Computed values

With r2SCAN+rVV10, we obtain for BaRhH (space group P4/mmm) a volume of the unit cell of 56.01 Å³ and a number of atoms in the cell of 3. Calculations on rhombohedral FeF3 with PBEsol+U yield a unit cell volume (hexagonal axes, 24 atoms) of 290.6 Å³. With WC, we obtain for monoclinic CsH2N (space group P2_1/m) a volume of the conventional unit cell of 135.7 Å³ and a number of formula units Z of 2. Calculations on Sc3Ge2Cl (space group P-3m1) with DFT-PBE yield a unit cell volume (6 atoms) of 129.4 Å³.